tetragonal ZnF₂ in I4/m by DFT (r2SCAN) => volume of the unit cell 340.6 Å³, number of atoms in the cell 24
tetragonal Ti₂Ni in I4/mmm by SCAN => unit cell volume (Z = 2) 86.12 Å³
tetragonal RbKSi₂ in P4̄2c by DFT (r2SCAN) => unit cell volume 2126 Å³, number of formula units Z 16
chalcopyrite MgSiN₂ by DFT-PBEsol => unit cell volume (Z = 4) 169.8 Å³
hexagonal Zr₄InC₃ in P6₃/mmc by DFT (r2SCAN) => cell volume V 252.2 Å³, number of atoms in the cell 16, volume per atom 15.76 Å³
tetragonal Zn₂SSe in P4̄m2 by Stillinger-Weber (force field) => unit cell volume 85.96 Å³, number of atoms in the cell 4, volume per atom 21.49 Å³
tetragonal Y₅NiS₄ in I4/m by MACE-MPA-0 (machine-learned potential) => cell volume V 433.6 Å³, number of formula units Z 2, volume per atom 21.68 Å³
orthorhombic BaZnOS in Cmcm by AM05 => unit-cell volume (Z = 4) 305.6 Å³, volume per atom 19.10 Å³